- HgMgSi₂P₄ (I4̄): HSE06 hybrid DFT calculated band gap 2.2 eV